Computed values

zinc-blende ZnS in F-43m, -0.8% biaxial strain in the (001) plane / PBEsol (remark: doubtful) / mean in-plane stress, positive in tension: -0.974 GPa
ZnTe in F-43m, +0.5% biaxial strain in the (001) plane / PBEsol (remark: doubtful) / mean in-plane stress, positive in tension: 0.216 GPa
B2 MgAg in Pm-3m, +1.5% equibiaxial strain in (001) / PBEsol (remark: doubtful: the k-mesh, or the interpolation on it, may be too coarse) / mean in-plane stress, positive in tension: 1.027 GPa